When Cs2TlCl5 (I4mm, #107) is calculated with r²SCAN, the volume of the unit cell is 595.3 Å³ and the number of formula units Z is 2.
We ran HSEsol on Ag2ZnSnS4 (I-42m) and found that its volume of the unit cell is 357.1 Å³ and its number of formula units Z is 2.
When Ga3Al3NSb5 (Pmm2) is calculated with DFT-LDA, the volume of the unit cell is 300.0 Å³ and the number of atoms in the cell is 12.
We ran r2SCAN+D3(BJ) on SrCdSi (I-4m2, #119) and found that its volume of the unit cell (Z = 4) is 313.8 Å³.
When Nb6Au7 (R-3m, #166) is calculated with GGA-PBEsol, the volume of the unit cell (hexagonal axes) is 681.2 Å³ and the number of atoms in the cell is 39.
We ran r²SCAN on iron mononitride (F-43m, #216) and found that its volume of the unit cell (Z = 4) is 87.36 Å³.
When In3PAs2 (Imm2, #44) is calculated with r²SCAN, the volume of the unit cell (Z = 2) is 330.5 Å³ and the volume per atom is 27.54 Å³.
When RaMg2S3 (Immm, #71) is calculated with HSE, the volume of the unit cell is 285.1 Å³ and the number of atoms in the cell is 12.
When LiV5O8 (Pmna) is calculated with r²SCAN, the volume of the unit cell is 289.5 Å³ and the number of formula units Z is 2.
We ran HSE on KTl3Se2 (C2/m, #12) and found that its volume of the unit cell (Z = 4) is 828.2 Å³.
When Pb3Hf5Si8O32 (P-4m2, #115) is calculated with r2SCAN+rVV10, the volume of the unit cell (Z = 1) is 527.5 Å³.
When lithium manganese(II) phosphate (Pnma, #62) is calculated with RPBE, the volume of the unit cell is 323.1 Å³ and the number of formula units Z is 4.
We ran RPBE on AuCuSn2 (R3, #146) and found that its volume of the unit cell (hexagonal axes, 36 atoms) is 817.1 Å³.
We ran r²SCAN on Ge4SSe2Te (P4mm) and found that its volume of the unit cell is 187.0 Å³ and its number of atoms in the cell is 8.
When C26H20N2S6 (P-1, #2) is calculated with r2SCAN+rVV10, the volume of the unit cell (Z = 1) is 576.2 Å³.
When ordered Hf0.5Zr0.5WMo (Imm2, #44) is calculated with DFT-LDA, the volume of the unit cell is 210.1 Å³ and the number of atoms in the cell is 12.
We ran GAM on Al6GaP3As4 (R3m, #160) and found that its volume of the unit cell (hexagonal axes) is 942.4 Å³ and its number of formula units Z is 3.
We ran r2SCAN+SOC on InAl4Sb4P (Cm, #8) and found that its volume of the unit cell is 567.0 Å³ and its number of formula units Z is 2.
When Rb3Nb3O6(BO3)2 (P31m, #157) is calculated with r²SCAN, the volume of the unit cell is 272.6 Å³ and the number of formula units Z is 1.
When zircon-type scandium orthovanadate (I4_1/amd, #141) is calculated with r2SCAN+U, the volume of the unit cell is 281.3 Å³ and the number of formula units Z is 4.
We ran DFT-LDA on Nb4Au3 (P6/mmm, #191) and found that its volume of the unit cell (7 atoms) is 119.9 Å³.
When B3Sb2As (Imm2, #44) is calculated with r²SCAN, the volume of the unit cell (12 atoms) is 199.2 Å³.
When ordered ZnSe0.4Te0.6 (Cm, #8) is calculated with PET-OMAD-S (machine-learned potential), the volume of the unit cell (20 atoms) is 512.6 Å³ and the volume per atom is 25.63 Å³.
When VMoN2 (P3m1, #156) is calculated with GGA-PBE, the volume of the unit cell is 75.18 Å³, the number of formula units Z is 2 and the volume per atom is 9.397 Å³.
When ordered In0.75Ga0.25Se0.5S0.5 (R3m, #160) is calculated with rVV10, the volume of the unit cell (hexagonal axes) is 663.1 Å³ and the number of atoms in the cell is 24.
We ran GGA-PBE on titanium (Cmcm, #63) and found that its volume of the unit cell is 69.17 Å³, its number of atoms in the cell is 4 and its volume per atom is 17.29 Å³.
When B8 magnesium telluride is calculated with r²SCAN, the volume of the unit cell (4 atoms) is 105.3 Å³.
We ran r²SCAN on VMo2Si3C6 (P3m1, #156) and found that its volume of the unit cell is 136.3 Å³ and its number of atoms in the cell is 12.
When Heusler Ni2NbSn is calculated with r²SCAN, the volume of the unit cell is 232.5 Å³ and the number of formula units Z is 4.
When ThC3 (R-3m, #166) is calculated with r²SCAN, the volume of the unit cell (hexagonal axes, 12 atoms) is 202.8 Å³.
When zirconium monosilicide (Cmmm, #65) is calculated with DFT-LDA, the volume of the unit cell (4 atoms) is 68.35 Å³.
When Mg27Te16Se7S4 (R3m) is calculated with r2SCAN+rVV10, the volume of the unit cell (hexagonal axes, Z = 3) is 4787 Å³ and the volume per atom is 29.55 Å³.